Simulation summary

According to DD-RSH-CAM, the V_Sc defect in hexagonal ScAlCO [P6_3mc, No. 186] has an ε(2−/3−) − Ev of 1.20 eV and an Ec − ε(2−/3−) of 1.29 eV.
At the DFT-r2SCAN level, monoclinic RbHP2O6 [C2/c, No. 15] shows a magnitude of e²qQ/h at the H site of 0.040 MHz, a highest-frequency H NQR line of 0.034 MHz, an EFG tensor eigenvalue Vzz for P of -7.90 ×10²¹ V/m² and a phosphorus electric field gradient (EFG) asymmetry parameter of 0.49.
At the DFT-r2SCAN level, monoclinic Mg5In5Sn2 [C2/m, No. 12] shows a ρλ figure of merit along the worst transport axis of 13.6 ×10⁻¹⁶ Ω m².
At the r2SCAN+rVV10 level, orthorhombic RbCeHgTe3 [Cmcm, No. 63] shows an electron effective mass along the a axis of 0.20 m_0, an electron effective mass along [001] of 0.33 m_0 and an electron effective mass along b of 0.54 m_0.
According to DFT-HSE06, the V_Tl defect in rhombohedral KTlO2 [R-3m, No. 166] has an ε(2+/+) − Ev of 0.95 eV and an Ec − ε(2+/+) of 1.13 eV.
At the r2SCAN+U level, LaVO3 [P21/c] shows a number of electrons in occupied 5d states per La atom of 1.1, a band center ε_5d − E_VBM of occupied La states of -4.72 eV, a number of electrons in occupied 4f states per La atom of 0.2, a band center ε_4f − E_VBM of occupied La states of -3.70 eV, a number of electrons in occupied 3d states per V atom of 3.1 and a band center ε_3d − E_VBM of occupied V states of -2.63 eV.
At the DFT-r2SCAN level, monoclinic MgHgSe2(010) [Cm, No. 8] (film thickness 4.3 Å) shows a CBM depth below vacuum of 3.84 eV.
According to r2SCAN+U, Na2Mn(SO4)2·4H2O [P21/c] has a root mean square displacement (RMSD) of H along the crystallographic a axis at 298 K of 0.178 Å, an rms displacement of H along the b axis at 298 K of 0.184 Å, a square root of the c-axis mean-square displacement (MSD) of H at 298 K of 0.175 Å, a root mean square displacement (RMSD) of S along the crystallographic a axis at 298 K of 0.098 Å, an rms displacement of S along the b axis at 298 K of 0.105 Å and a square root of the c-axis mean-square displacement (MSD) of S at 298 K of 0.101 Å.
At the DFT-r2SCAN level, CaYSi4 [I-4m2] shows an imaginary part of the interband dielectric function at 0.5 eV of 37, an imaginary part of the interband dielectric function at 0.75 eV of 30, an imaginary part of the interband dielectric function at 1 eV of 30, an imaginary part of the interband dielectric function at 1.25 eV of 25, an imaginary part of the interband dielectric function at 1.5 eV of 26 and an imaginary part of the interband dielectric function at 2 eV of 19.
At the r2SCAN+rVV10 level, tetragonal ZnGa2GeAs4 [I-4, No. 82] shows a ρ_calc of 5.35 g/cc, an E_compound − E_competing phases of 8 meV per atom and an E_coh of 3.33 eV/atom.
According to r2SCAN+rVV10, monoclinic TaSn3TeS5Se2 [Pm, No. 6] has a reflectance (589 nm) of 25.13 %, a refractive index at 589 nm of 2.828, an imaginary refractive index (589 nm) of 0.676, a refractive index at 193 nm of 2.123 and an imaginary refractive index (193 nm) of 2.193.
At the PET-OMat-S (machine-learned potential) level, rhombohedral Li2ScO6I [R-3, No. 148] (under 8 GPa) shows a cell volume per atom of 10.3 A^3/atom.
At the GW (G0W0@r2SCAN) level, orthorhombic MgGa2SiAs4 [Aem2, No. 39] shows a calculated Eg of 1.18 eV.
According to DFT-r2SCAN, monoclinic Na3BS3 [C2/c, No. 15] has an average Na vibrational frequency ωav of 146 cm^-1, an average B vibrational frequency ωav of 610 cm^-1 and an average S vibrational frequency ωav of 226 cm^-1.
According to DFT-PBEsol, TiAuAl2 [P4/mmm] has a C13 of 94.27 GPa, a C33 of 205.4 GPa, a C44 of 81.20 GPa, a Voigt-Reuss-Hill Poisson ratio ν_VRH of 0.274, a speed of sound (longitudinal, polycrystalline) of 5.402 km s⁻¹ and a S-wave velocity of the polycrystalline material of 3.015 km s⁻¹.
According to Boltzmann equation in r2SCAN, tetragonal V2SiO5 [I4_1/amd, No. 141] (remark: without scattering by spins) has an anisotropy factor κ_lat(max)/κ_lat(min) at room temperature from the BTE with the r2SCAN meta-GGA of 2.17, a smallest principal value of the lattice thermal conductivity tensor at room temperature from the Boltzmann transport equation with r²SCAN of 5.28 W/m·K, a κl,avg (300 K, phonon BTE, r2SCAN) of 9.39 W/m·K and a r2SCAN orientationally averaged lattice thermal conductivity κ_lat for 20 nm grains at room temperature of 5.65 W/m·K.